DFT results

Cr3Ga4 (C2/m); DFT-HSE06; theoretical VBM–CBM gap: 0.00 eV
calcium cadmium zinc sulfide (Ca₂CdZnS₄) (I4̄2m, No. 121); DFT-r2SCAN; theoretical VBM–CBM gap: 2.53 eV
NaYGe₂Br₈ (P1̄, No. 2); DFT-HSE06; theoretical VBM–CBM gap: 3.55 eV
Bi₃As₅Te₆ (Pm, No. 6), under biaxial strain of -2% in the (001) plane; DFT-HSE06; theoretical VBM–CBM gap: 0.00 eV
lithium copper protactinium sulfide (LiCuPa₂S₅) (Cmc2₁, No. 36); DFT-HSE06; theoretical VBM–CBM gap: 0.65 eV
titanium zinc aluminum arsenide (TiZnAl₁₇As₁₉) (P1, No. 1); DFT-HSE06; theoretical VBM–CBM gap: 1.75 eV
manganese neptunium titanium oxide (MnNpTiO₆) (P3̄1c, No. 163); DFT-HSE06; theoretical VBM–CBM gap: 2.64 eV
FrSeO₂F(0 1 0) slab (P2₁/m, No. 11), 13.2 Å thick; DFT-r2SCAN; theoretical VBM–CBM gap: 3.92 eV
zirconium tin sulfide (Zr₂SnS₆) (P3̄m1, No. 164); CAM-B3LYP; theoretical VBM–CBM gap: 4.53 eV
C12H22O6Zn (P-1); DFT-HSE06; theoretical VBM–CBM gap: 4.26 eV
Bi₂Ti₂O₇ (bismuth pyrotitanate) (C2/m, No. 12); DFT-HSE06; theoretical VBM–CBM gap: 3.86 eV; vs experiment: Bi2Ti2O7 (pyrochlore, Fd-3m): band gap 2.8 eV (approximate)
BaV₂O₆·H₂O (P2₁2₁2₁, No. 19), using the r²SCAN-relaxed structure; CAM-B3LYP; theoretical VBM–CBM gap: 7.91 eV
Hg₇P₆Br₄ (P2₁/c, No. 14); DFT-HSE06; theoretical VBM–CBM gap: 2.34 eV
NiO₂F(1 1 0) slab (C222₁, No. 20), 7.9 Å thick; DFT-HSE06 (remark: doubtful: the run may have ended in a false, metastable or unconverged electronic or spin state); theoretical VBM–CBM gap: 0.00 eV
CaP₂O₆ (calcium metaphosphate) (Cc, No. 9); DFT-HSE06; theoretical VBM–CBM gap: 7.69 eV
cesium manganese americium selenide (CsMnAmSe₃) (Cmcm, No. 63); r2SCAN+rVV10; theoretical VBM–CBM gap: 0.24 eV